CsCl-type CsBr (Pm3̄m, #221) was studied in PET-MAD-S 1.6 (machine-learned potential), where its unit cell volume (2 atoms) equals 80.87 Å³.
triclinic CaCuHg₂F₈ (P1̄, #2) was studied in r²SCAN+U, where its unit cell volume (Z = 1) equals 162.7 Å³ and its volume per atom equals 13.56 Å³.
Within DFT-r2SCAN, PtSnS (P213) is found to have a unit cell volume of 234.7 Å³, a number of formula units Z of 4 and a volume per atom of 19.56 Å³.
orthorhombic Ni₂Ag₃Cu₂Ga (Pmmm, #47) was studied in DFT-PBE, where its volume of the unit cell (8 atoms) equals 113.3 Å³.
Within DFT (LDA), cubic Fe (Fm3̄m, #225) is found to have a conventional cell volume (4 atoms) of 38.51 Å³ and a volume per atom of 9.629 Å³.
Within DFT-r2SCAN, orthorhombic SrAu₅Al₃ (Cmcm, #63) is found to have a conventional cell volume of 727.9 Å³ and a number of formula units Z of 4.
Within DFT-PBEsol, orthorhombic Ti₅C₂N₃ (Immm, #71) is found to have a volume of the unit cell of 190.5 Å³ and a number of atoms in the cell of 20.
rhombohedral Al₅P₂As₂Sb (R3m, #160) was studied in GFN1-xTB (tight binding), where its volume of the conventional unit cell (hexagonal axes, 30 atoms) equals 664.1 Å³.
tetragonal AuInGeSe₄ (I4̄, #82) was studied in DFT-r2SCAN, where its unit-cell volume equals 367.6 Å³, its number of atoms in the cell equals 14 and its volume per atom equals 26.26 Å³.
CrRu5Al4 (P4/mmm) was studied in SevenNet-l3i5 (machine-learned potential), where its conventional cell volume (Z = 1) equals 134.6 Å³.
rhombohedral Ca₂AlTaO₆ (R3̄, #148) was studied in MS0, where its unit cell volume (hexagonal axes, Z = 3) equals 335.8 Å³ and its volume per atom equals 11.19 Å³.
Within PET-MAD-S 1.6 (machine-learned potential), monoclinic InGa₃Al₂Sb₆ (Cm, #8) is found to have a conventional cell volume (24 atoms) of 722.3 Å³.
orthorhombic Ba₃Ti₃O₈ (Cmcm, #63) was studied in DFT-r2SCAN, where its volume of the unit cell (Z = 4) equals 804.7 Å³ and its volume per atom equals 14.37 Å³.
Cu3AsSe4 (Pmn21) was studied in DFT-r2SCAN, where its unit cell volume (Z = 2) equals 341.4 Å³ and its volume per atom equals 21.34 Å³.
LiFeF4 (Cmmm) was studied in r²SCAN+U, where its volume of the conventional unit cell (12 atoms) equals 129.7 Å³.
Within PET-OMat-S (machine-learned potential), HfTa2Mo3C6 (Pm) is found to have a volume of the conventional unit cell (12 atoms) of 132.4 Å³.
Within r²SCAN+rVV10, tetragonal KBrCl₄ (I4/mcm, #140) is found to have a cell volume V of 692.9 Å³, a number of atoms in the cell of 24 and a volume per atom of 28.87 Å³.
Within r²SCAN+rVV10, tetragonal NaMg₂GaTe₄ (I4̄2m, #121) is found to have a unit cell volume (Z = 2) of 535.2 Å³.
tetragonal CaZn₂AlSi (I4̄m2, #119) was studied in r²SCAN+rVV10, where its conventional cell volume (10 atoms) equals 179.4 Å³.
hexagonal PtPb (P6/mmm, #191) was studied in DFT-r2SCAN, where its unit cell volume equals 141.3 Å³ and its number of formula units Z equals 3.
Within r²SCAN+rVV10, tetragonal AgInS₂ is found to have a unit cell volume (Z = 4) of 387.8 Å³.
Within DFT-r2SCAN, orthorhombic Sr₃VSb₃ (Pnma, #62) is found to have a cell volume (28 atoms) of 948.4 Å³.
Within DFT-HSE06, orthorhombic Ba₂Lu₂O₅ (Ima2, #46) is found to have a unit cell volume of 642.9 Å³, a number of atoms in the cell of 36 and a volume per atom of 17.86 Å³.
Within r²SCAN+SOC, In3AuSb4 (I-42m) is found to have a unit cell volume (Z = 2) of 536.9 Å³ and a volume per atom of 33.55 Å³.